{"compound": "TiRhAl2 intermetallic", "space_group": "P4/mmm, no. 123", "method": "PW91", "cell volume V [Å³]": 60.41, "number of formula units Z": 1, "volume per atom [Å³]": 15.10}
{"compound": "LaAu4Pb3 intermetallic", "space_group": "P4/mmm, no. 123", "method": "HSE06", "conventional cell volume [Å³]": 206.6, "number of atoms in the cell": 8}
{"compound": "LaScAl2O6 (lanthanum scandium aluminum oxide)", "space_group": "P-3m1, no. 164", "method": "r2SCAN", "unit cell volume [Å³]": 118.4, "number of atoms in the cell": 10}
{"compound": "B2 Ba2 Ca1 S2 Se4", "space_group": "P-1, no. 2", "method": "PBEsol", "unit cell volume [Å³]": 278.8, "number of atoms in the cell": 11}
{"compound": "K3Fe2F7 (potassium iron fluoride)", "space_group": "I4/mmm, no. 139", "method": "r2SCAN+U", "conventional cell volume (Z = 2) [Å³]": 363.8}
{"compound": "Ca2PtIrO6 (calcium platinum iridium oxide)", "space_group": "C2/m, no. 12", "method": "r2SCAN", "unit cell volume (Z = 2) [Å³]": 227.2}
{"compound": "Cr3 Mg2 S8 Sb1", "space_group": "R-3m, no. 166", "method": "r2SCAN", "unit-cell volume (hexagonal axes) [Å³]": 845.0, "number of formula units Z": 3}
{"compound": "YRuCuSi2 (yttrium ruthenium copper silicide)", "space_group": "I-4m2, no. 119", "method": "r2SCAN", "volume of the unit cell (Z = 2) [Å³]": 159.5}
{"compound": "Cd3SeS2", "space_group": "Imm2", "method": "Stillinger-Weber (force field)", "unit cell volume (Z = 2) [Å³]": 309.0}
{"compound": "TaNiGe (tantalum nickel germanide)", "space_group": "Imm2, no. 44", "method": "PBEsol", "unit cell volume (12 atoms) [Å³]": 167.4}
{"compound": "AgSn3", "space_group": "Cmmm", "method": "PBEsol", "volume of the conventional unit cell [Å³]": 191.0, "number of formula units Z": 2}
{"compound": "La2FeMoO6 (lanthanum iron molybdenum oxide)", "space_group": "P21/c, no. 14", "method": "r2SCAN", "unit-cell volume [Å³]": 254.0, "number of atoms in the cell": 20}
{"compound": "F1 O7 Zr4", "space_group": "P-43m, no. 215", "method": "r2SCAN", "cell volume (Z = 1) [Å³]": 134.6, "volume per atom [Å³]": 11.22}
{"compound": "F3 Mn3 O4 P1", "space_group": "R3, no. 146", "method": "PBE+U", "unit cell volume (hexagonal axes, 33 atoms) [Å³]": 603.6}
{"compound": "TiVCo2Sb2", "space_group": "P-4m2", "method": "optB86b-vdW", "unit cell volume (Z = 1) [Å³]": 98.84, "volume per atom [Å³]": 16.47}
{"compound": "Y8CoIr2 intermetallic", "space_group": "C2/m, no. 12", "method": "r2SCAN", "unit cell volume [Å³]": 623.5, "number of atoms in the cell": 22, "volume per atom [Å³]": 28.34}
{"compound": "LuYO3 (lutetium yttrium oxide)", "space_group": "P3m1, no. 156", "method": "SevenNet-l3i5 (machine-learned potential)", "unit cell volume [Å³]": 66.65, "number of formula units Z": 1}
{"compound": "B1 LaN", "method": "optB86b-vdW", "volume of the unit cell [Å³]": 147.0, "number of formula units Z": 4}
{"compound": "NbCu intermetallic", "space_group": "Cmcm, no. 63", "method": "MACE-MPA-0 (machine-learned potential)", "volume of the conventional unit cell (8 atoms) [Å³]": 121.9}
{"compound": "MnPd8 intermetallic", "space_group": "I4/mmm, no. 139", "method": "HSE06", "unit-cell volume [Å³]": 270.0, "number of atoms in the cell": 18}
{"compound": "NiCo2ReO6 (nickel cobalt rhenium oxide)", "space_group": "R3, no. 146", "method": "r2SCAN+U", "cell volume (hexagonal axes, 30 atoms) [Å³]": 312.9}
{"compound": "Ag2 Mg1 O1 Se3 Si1", "space_group": "Cm, no. 8", "method": "HSE06", "cell volume [Å³]": 350.4, "number of formula units Z": 2, "volume per atom [Å³]": 21.90}
{"compound": "trigonal Sb2Ge2Te5", "method": "rev-vdW-DF2", "unit cell volume [Å³]": 271.0, "number of atoms in the cell": 9}
{"compound": "Fr2Ag2ZrTe4 (francium silver zirconium telluride)", "space_group": "C222, no. 21", "method": "r2SCAN+rVV10", "volume of the unit cell [Å³]": 667.4, "number of atoms in the cell": 18}
{"compound": "W7N8 (tungsten nitride)", "space_group": "Cmmm, no. 65", "method": "r2SCAN", "unit cell volume [Å³]": 344.7, "number of formula units Z": 2, "volume per atom [Å³]": 11.49}
{"compound": "O2 Si1", "space_group": "I-4, no. 82", "method": "PBEsol", "volume of the conventional unit cell (Z = 8) [Å³]": 387.4, "volume per atom [Å³]": 16.14}
{"compound": "C1 Nb1 Si1 Zr1", "space_group": "P63mc, no. 186", "method": "r2SCAN", "cell volume V (Z = 2) [Å³]": 119.4}
{"compound": "KUO3 (potassium uranium oxide)", "space_group": "Pm-3m, no. 221", "method": "PBEsol+U", "unit-cell volume [Å³]": 79.79, "number of atoms in the cell": 5}
{"compound": "cubic K2TeBr6", "method": "r2SCAN+rVV10", "unit cell volume (Z = 4) [Å³]": 1197, "volume per atom [Å³]": 33.26}
{"compound": "InOsO4 (indium osmium oxide)", "space_group": "I41md, no. 109", "method": "r2SCAN", "unit cell volume [Å³]": 283.9, "number of formula units Z": 4, "volume per atom [Å³]": 11.83}
{"compound": "PtPd2NiSi4", "space_group": "Pm", "method": "PBE", "volume of the conventional unit cell [Å³]": 115.5, "number of formula units Z": 1}
{"compound": "K2AgAuH6", "space_group": "I4/mmm", "method": "PET-MAD-S 1.6 (machine-learned potential)", "conventional cell volume [Å³]": 277.7, "number of atoms in the cell": 20, "volume per atom [Å³]": 13.89}